* WAl2 intermetallic in Cmcm: r²SCAN+rVV10+SOC unit cell volume (Z = 4) 179.0 Å³
* TaPd2Ga intermetallic in P4/mmm: MACE-MPA-0 (machine-learned potential) cell volume V 62.42 Å³, number of formula units Z 1
* GeB2O4 in R-3: r2SCAN cell volume V (hexagonal axes, 42 atoms) 450.7 Å³, volume per atom 10.73 Å³
* Ni5Cu in P4/mmm: SevenNet-0 (machine-learned potential) volume of the unit cell (Z = 1) 65.85 Å³
* Ti3Se4 in C2/m: r2SCAN conventional cell volume 282.2 Å³, number of formula units Z 2
* niobium osmium arsenide (NbOsAs) in F-43m: HSE12 unit cell volume 209.5 Å³, number of atoms in the cell 12
* manganese palladium germanide (MnPdGe2) in P21/m: r2SCAN unit-cell volume (80 atoms) 1290 Å³, volume per atom 16.12 Å³
* ζ-Nb2O5: HSE06 cell volume V (Z = 4) 336.8 Å³
* Mg3PtAg intermetallic in Cmcm: r2SCAN cell volume (20 atoms) 351.2 Å³
* CsRbF4 in Cmmm: HSE06 unit cell volume 249.3 Å³, number of formula units Z 2, volume per atom 20.77 Å³
* W3Cs8TeO16 in Pm: r2SCAN volume of the conventional unit cell (28 atoms) 660.5 Å³
* V3Li5Te7O30 in P1: r²SCAN+U unit-cell volume (Z = 1) 478.8 Å³
* niobium iridium aluminum silicide (NbIr3AlSi) in I4/mmm: PBEsol volume of the unit cell (Z = 4) 333.2 Å³
* RuIr3Co in C2/m: r2SCAN (remark: doubtful) cell volume (20 atoms) 271.3 Å³
* HfTaB4 in P6/mmm: PET-OMAD-S (machine-learned potential) volume of the conventional unit cell 55.97 Å³, number of formula units Z 1, volume per atom 9.329 Å³
* ordered CdSe0.5Te0.5 in P3m1: SevenNet-0 (machine-learned potential) conventional cell volume (4 atoms) 132.5 Å³